{"compound": "PbHg2STe2", "space_group": "Imm2, orthorhombic", "system": "in the PbCd2STe2 lattice", "method": "r²SCAN", "calculated bandgap energy [eV]": 0.71}
{"compound": "Mo2Si2P5", "space_group": "R3m, rhombohedral", "system": "spin-orbit: if heavy", "method": "r2SCAN with the coupling to phonons", "γ (r2SCAN, with SOC correction if any) [mJ/(mol K²)]": 2.55}
{"compound": "PtAgAu2", "space_group": "P4/mmm, tetragonal", "method": "r²SCAN", "smallest silver–silver separation d_min [Å]": 2.85, "smallest gold–gold separation d_min [Å]": 2.85, "smallest platinum–platinum separation d_min [Å]": 2.85}
{"compound": "Sc2Cr4Si5", "space_group": "Ibam, orthorhombic", "method": "r²SCAN", "B0 [GPa]": 107}
{"compound": "Sc6TeO12", "space_group": "R-3", "system": "interstitial O, in the growth that favours it most", "method": "r2SCAN with HSE06 band edges", "midgap formation energy [eV]": 2.45}
{"compound": "CuAlTeS", "space_group": "Cc, monoclinic", "system": "(010) surface plane, outermost layer Cu, subsurface TeS, from the bulk band edges", "method": "r²SCAN", "surface ionization potential (IP) [eV]": 5.34}
{"compound": "SrPtGeSi", "space_group": "Cmcm, orthorhombic", "method": "r²SCAN", "magnitude of CQ(Ge) [MHz]": 32.6, "position of the highest-frequency peak in the germanium NQR spectrum [MHz]": 5.36, "electric field gradient Vzz at Si [×10²¹ V/m²]": -2.56, "electric field gradient asymmetry η at the silicon nucleus": 0.66}
{"compound": "LaSrMg4", "space_group": "F-43m, cubic", "method": "r²SCAN", "room-temperature resistivity [micro-ohm cm]": 38.6}
{"compound": "C12H8CuN4O2", "space_group": "P21, monoclinic", "method": "r2SCAN+rVV10", "band gap pressure coefficient [meV/GPa]": -108, "calculated hydrostatic deformation potential of the gap (dE_g/dlnV) [eV]": 1.48, "calculated direct band gap deformation potential ∂Eg,dir/∂ln V [eV]": 1.47, "bulk modulus [GPa]": 13.7}
{"compound": "CaNiO3", "space_group": "P63mc", "method": "r2SCAN+U", "ΔEf [eV per atom]": -1.79}
{"compound": "AgCuZrS3", "space_group": "Pnma, orthorhombic", "method": "r²SCAN", "barycentre of the filled part of the S 3p band referenced to the valence band edge Ev [eV]": -3.45}
{"compound": "LiFeGe2O6", "space_group": "C2/c, monoclinic", "system": "temperature: 300 K", "method": "r2SCAN+U", "lattice contribution to the thermal conductivity parallel to a [W/mK]": 4.7, "LTC along the b-axis [W/mK]": 4.8, "phonon thermal conductivity parallel to c [W/mK]": 7.7}
{"compound": "Pb2HgO2Cl2", "space_group": "C2/m, monoclinic", "method": "PBEsol", "static dielectric constant κ": 27.0}
{"compound": "CrRhO4", "space_group": "P21/c, monoclinic", "method": "HSE06", "calculated band gap in one spin channel [eV]": 3.15}
{"compound": "BaCdPF", "space_group": "P4/nmm, tetragonal", "method": "HSE06", "calculated bandgap energy [eV]": 1.86}
{"compound": "Mg2CdHgSeTe3", "space_group": "Pm", "method": "rSCAN", "calculated min. direct gap [eV]": 1.375}